Q: What does HSE06 + spin-orbit coupling give for holes in MgN2O6 (Pa-3) (remark: The holes are so heavy that they may hop rather than move in bands, which the calculation assumes)?
A: The thermopower at 900 K for a doping level of 1e+18 cm⁻³ is 969 μV/K, the thermopower at 900 K for a doping level of 1e+19 cm⁻³ is 771 μV/K, the thermopower at 900 K for a doping level of 1e+20 cm⁻³ is 572 μV/K and the thermopower at 900 K for a doping level of 1e+21 cm⁻³ is 373 μV/K.

Q: What does r²SCAN + spin-orbit coupling give for electrons in orthorhombic ZnSiN2 (Pna21)?
A: The thermopower at 900 K for a doping level of 1e+18 cm⁻³ is -501 μV/K, the thermopower at 900 K for a doping level of 1e+19 cm⁻³ is -305 μV/K and the thermopower at 900 K for a doping level of 1e+20 cm⁻³ is -131 μV/K.

Q: What does r²SCAN + spin-orbit coupling give for holes in Ba2AgSi3 (Fddd) (remark: The undoped crystal's own electrons and holes change the coefficient by 10 μV/K or more up to 10¹⁹ per cm³ at 300 K, up to 10²⁰ at 600 K and up to 10²¹ at 900 K, and the second set's often at heavier doping and lower temperature too. Those values, of which some even have their sign reversed, hang on the gap, and on giving electrons and holes the same relaxation time. r2SCAN usually makes a gap too narrow)?
A: The thermopower at 900 K for a doping level of 1e+18 cm⁻³ is -70 μV/K, the thermopower at 900 K for a doping level of 1e+19 cm⁻³ is -66 μV/K, the thermopower at 900 K for a doping level of 1e+20 cm⁻³ is -29 μV/K and the thermopower at 900 K for a doping level of 1e+21 cm⁻³ is 93 μV/K.

Task: estimate the r²SCAN + spin-orbit coupling result for electrons in Mo2O8ScTl (P-3m1).
Answer: thermopower at 900 K for a doping level of 1e+18 cm⁻³ -758 μV/K, thermopower at 900 K for a doping level of 1e+19 cm⁻³ -560 μV/K, thermopower at 900 K for a doping level of 1e+20 cm⁻³ -362 μV/K and thermopower at 900 K for a doping level of 1e+21 cm⁻³ -168 μV/K

Task: estimate the r²SCAN + spin-orbit coupling result for holes in BaBi2OSr3 (I4mm) (remark: The undoped crystal's own electrons and holes change the coefficient by 10 μV/K or more up to 10¹⁹ per cm³ at 900 K, and the second set's often at heavier doping and lower temperature too. Those values hang on the gap, and on giving electrons and holes the same relaxation time. r2SCAN usually makes a gap too narrow. HSE06 gives these bands a gap of 0.68 eV).
Answer: thermopower at 900 K for a doping level of 1e+18 cm⁻³ 191 μV/K, thermopower at 900 K for a doping level of 1e+19 cm⁻³ 311 μV/K, thermopower at 900 K for a doping level of 1e+20 cm⁻³ 143 μV/K and thermopower at 900 K for a doping level of 1e+21 cm⁻³ 58 μV/K

Task: estimate the HSE06 + spin-orbit coupling result for electrons in SrZn(OH)4·H2O (P-1).
Answer: thermopower at 900 K for a doping level of 1e+18 cm⁻³ -539 μV/K, thermopower at 900 K for a doping level of 1e+19 cm⁻³ -342 μV/K and thermopower at 900 K for a doping level of 1e+20 cm⁻³ -159 μV/K

Q: What does r²SCAN + spin-orbit coupling give for electrons in Mo3S4Se4W (P3m1) (remark: The undoped crystal's own electrons and holes change the coefficient by 10 μV/K or more up to 10¹⁸ per cm³ at 600 K and up to 10¹⁹ at 900 K, and the second set's often at heavier doping and lower temperature too. Those values hang on the gap, and on giving electrons and holes the same relaxation time. r2SCAN usually makes a gap too narrow. HSE06 gives these bands a gap of 0.90 eV)?
A: The thermopower at 900 K for a doping level of 1e+18 cm⁻³ is -144 μV/K, the thermopower at 900 K for a doping level of 1e+19 cm⁻³ is -340 μV/K, the thermopower at 900 K for a doping level of 1e+20 cm⁻³ is -196 μV/K and the thermopower at 900 K for a doping level of 1e+21 cm⁻³ is -91 μV/K.

Task: estimate the HSE06 + spin-orbit coupling result for holes in SSeSi (P2_1/c).
Answer: thermopower at 900 K for a doping level of 1e+18 cm⁻³ 826 μV/K, thermopower at 900 K for a doping level of 1e+19 cm⁻³ 628 μV/K, thermopower at 900 K for a doping level of 1e+20 cm⁻³ 429 μV/K and thermopower at 900 K for a doping level of 1e+21 cm⁻³ 230 μV/K

Task: estimate the r²SCAN + spin-orbit coupling result for holes in Au2Ba4O8Sr (I4/mmm).
Answer: thermopower at 900 K for a doping level of 1e+18 cm⁻³ 783 μV/K, thermopower at 900 K for a doping level of 1e+19 cm⁻³ 586 μV/K, thermopower at 900 K for a doping level of 1e+20 cm⁻³ 388 μV/K and thermopower at 900 K for a doping level of 1e+21 cm⁻³ 198 μV/K

Task: estimate the HSE06 + spin-orbit coupling result for electrons in CaCuS2ScSe (Cmcm).
Answer: thermopower at 900 K for a doping level of 1e+18 cm⁻³ -641 μV/K, thermopower at 900 K for a doping level of 1e+19 cm⁻³ -443 μV/K, thermopower at 900 K for a doping level of 1e+20 cm⁻³ -252 μV/K and thermopower at 900 K for a doping level of 1e+21 cm⁻³ -98 μV/K

Task: estimate the r²SCAN + spin-orbit coupling result for holes in Ca2Li4MgN6Si2 (C2/m).
Answer: thermopower at 900 K for a doping level of 1e+18 cm⁻³ 812 μV/K, thermopower at 900 K for a doping level of 1e+19 cm⁻³ 614 μV/K, thermopower at 900 K for a doping level of 1e+20 cm⁻³ 415 μV/K and thermopower at 900 K for a doping level of 1e+21 cm⁻³ 219 μV/K

Q: What does r²SCAN + spin-orbit coupling give for electrons in BiCdClO2 (P2_1/m)?
A: The thermopower at 900 K for a doping level of 1e+18 cm⁻³ is -679 μV/K, the thermopower at 900 K for a doping level of 1e+19 cm⁻³ is -481 μV/K, the thermopower at 900 K for a doping level of 1e+20 cm⁻³ is -288 μV/K and the thermopower at 900 K for a doping level of 1e+21 cm⁻³ is -122 μV/K.

Q: What does r²SCAN + spin-orbit coupling give for electrons in theta-Al2O3?
A: The thermopower at 900 K for a doping level of 1e+18 cm⁻³ is -518 μV/K, the thermopower at 900 K for a doping level of 1e+19 cm⁻³ is -322 μV/K and the thermopower at 900 K for a doping level of 1e+20 cm⁻³ is -143 μV/K.

Task: estimate the r²SCAN + spin-orbit coupling result for holes in BaBeO4Si (Cm).
Answer: thermopower at 900 K for a doping level of 1e+18 cm⁻³ 807 μV/K, thermopower at 900 K for a doping level of 1e+19 cm⁻³ 608 μV/K, thermopower at 900 K for a doping level of 1e+20 cm⁻³ 410 μV/K and thermopower at 900 K for a doping level of 1e+21 cm⁻³ 215 μV/K

Q: What does HSE06 + spin-orbit coupling give for holes in FK2O10ScSi4 (I4/m)?
A: The thermopower at 900 K for a doping level of 1e+18 cm⁻³ is 767 μV/K, the thermopower at 900 K for a doping level of 1e+19 cm⁻³ is 569 μV/K, the thermopower at 900 K for a doping level of 1e+20 cm⁻³ is 370 μV/K and the thermopower at 900 K for a doping level of 1e+21 cm⁻³ is 169 μV/K.

Task: estimate the HSE06 + spin-orbit coupling result for electrons in Cu2WS4 (P-42m).
Answer: thermopower at 900 K for a doping level of 1e+18 cm⁻³ -719 μV/K, thermopower at 900 K for a doping level of 1e+19 cm⁻³ -521 μV/K, thermopower at 900 K for a doping level of 1e+20 cm⁻³ -325 μV/K and thermopower at 900 K for a doping level of 1e+21 cm⁻³ -146 μV/K

Q: What does r²SCAN + spin-orbit coupling give for electrons in Hf3Lu4O12 (P-1)?
A: The thermopower at 900 K for a doping level of 1e+18 cm⁻³ is -732 μV/K, the thermopower at 900 K for a doping level of 1e+19 cm⁻³ is -534 μV/K, the thermopower at 900 K for a doping level of 1e+20 cm⁻³ is -336 μV/K and the thermopower at 900 K for a doping level of 1e+21 cm⁻³ is -142 μV/K.

Q: What does r²SCAN + spin-orbit coupling give for holes in Ge2Lu2Mg (P4/mbm) (remark: The undoped crystal's own electrons and holes change the coefficient by 10 μV/K or more up to 10²¹ per cm³ at 300 K, up to 10²¹ at 600 K and up to 10²¹ at 900 K, and the second set's often at heavier doping and lower temperature too. Those values hang on the overlap, and on giving electrons and holes the same relaxation time. r2SCAN can close a real gap. HSE06 gives these bands no gap)?
A: The thermopower at 900 K for a doping level of 1e+18 cm⁻³ is 7 μV/K, the thermopower at 900 K for a doping level of 1e+19 cm⁻³ is 7 μV/K, the thermopower at 900 K for a doping level of 1e+20 cm⁻³ is 7 μV/K and the thermopower at 900 K for a doping level of 1e+21 cm⁻³ is 6 μV/K.

Q: What does r²SCAN + spin-orbit coupling give for electrons in NaScS2 (R-3m)?
A: The thermopower at 900 K for a doping level of 1e+18 cm⁻³ is -731 μV/K, the thermopower at 900 K for a doping level of 1e+19 cm⁻³ is -533 μV/K, the thermopower at 900 K for a doping level of 1e+20 cm⁻³ is -337 μV/K and the thermopower at 900 K for a doping level of 1e+21 cm⁻³ is -158 μV/K.

Q: What does r²SCAN + spin-orbit coupling give for holes in Ba8ZrTi7O24 (I4mm)?
A: The thermopower at 900 K for a doping level of 1e+18 cm⁻³ is 757 μV/K, the thermopower at 900 K for a doping level of 1e+19 cm⁻³ is 558 μV/K, the thermopower at 900 K for a doping level of 1e+20 cm⁻³ is 360 μV/K and the thermopower at 900 K for a doping level of 1e+21 cm⁻³ is 166 μV/K.

Q: What does r²SCAN + spin-orbit coupling give for electrons in HfO4Ti (P-1) (remark: The electrons are so heavy that they may hop rather than move in bands, which the calculation assumes)?
A: The thermopower at 900 K for a doping level of 1e+18 cm⁻³ is -880 μV/K, the thermopower at 900 K for a doping level of 1e+19 cm⁻³ is -681 μV/K, the thermopower at 900 K for a doping level of 1e+20 cm⁻³ is -483 μV/K and the thermopower at 900 K for a doping level of 1e+21 cm⁻³ is -285 μV/K.

Q: What does HSE06 + spin-orbit coupling give for holes in Bi3SbTe6 (R-3m)?
A: The thermopower at 900 K for a doping level of 1e+18 cm⁻³ is 11 μV/K, the thermopower at 900 K for a doping level of 1e+19 cm⁻³ is 39 μV/K, the thermopower at 900 K for a doping level of 1e+20 cm⁻³ is 168 μV/K and the thermopower at 900 K for a doping level of 1e+21 cm⁻³ is 83 μV/K.

Q: What does HSE06 + spin-orbit coupling give for electrons in C6H8Cl2N2O2Zn (Pc) (remark: The electrons are so heavy that they may hop rather than move in bands, which the calculation assumes)?
A: The thermopower at 900 K for a doping level of 1e+18 cm⁻³ is -776 μV/K, the thermopower at 900 K for a doping level of 1e+19 cm⁻³ is -577 μV/K, the thermopower at 900 K for a doping level of 1e+20 cm⁻³ is -378 μV/K and the thermopower at 900 K for a doping level of 1e+21 cm⁻³ is -176 μV/K.

Q: What does r²SCAN + spin-orbit coupling give for electrons in F12ThZr2 (C2/m)?
A: The thermopower at 900 K for a doping level of 1e+18 cm⁻³ is -740 μV/K, the thermopower at 900 K for a doping level of 1e+19 cm⁻³ is -542 μV/K, the thermopower at 900 K for a doping level of 1e+20 cm⁻³ is -343 μV/K and the thermopower at 900 K for a doping level of 1e+21 cm⁻³ is -146 μV/K.